formula & space group & method & Rh–Zn nearest-neighbor distance [angstrom] & La–Rh nearest-neighbor distance [angstrom] \\
\hline
orthorhombic La3Rh3Zn & Cmcm & r2SCAN & 2.57 & 2.88 \\